Computed values

Calculations on a two-dimensional crystal of tungsten molybdenum oxide WMoO6 with PBE0@PBE (remark: doubtful) yield an ionization energy of 10.30 eV.

Calculations on the (10-11) surface of Li3As (P63/mmc) (ending in Li over 2 Li, from the bulk band edges) with hybrid DFT (HSE06) yield a surface ionization energy of 3.21 eV.

With DFT (r2SCAN), we obtain for the (001) surface plane of CuIn3P2S2 (P-4m2) (half a layer of Cu termination above S, from the bulk band edges) a surface ionization energy of 5.16 eV.

With DFT (r2SCAN), we obtain for the (110) surface of La2I5 (P21/m) (7.7 Å film) a surface ionization energy of 4.47 eV.

With DFT (r2SCAN), we obtain for the (110) surface of CuCrZrS4 (Imma) (ending in half a plane of Cu over S, from the bulk band edges) a surface ionization energy of 5.39 eV.

Calculations on the (010) surface plane of hafnium selenide HfSe5 (Cmcm) with DFT (r2SCAN) yield a surface ionization energy of 5.29 eV.

With DFT (r2SCAN), we obtain for the (100) surface plane of CdZn4S3Te2 (Imm2) (film 8.1 angstroms in thickness) a surface ionization energy of 5.52 eV.

With DFT (r2SCAN), we obtain for the (100) surface of RuIn3 (P42/mnm) (ending in 2 In over RuIn2, from the bulk band edges) a surface ionization energy of 4.50 eV.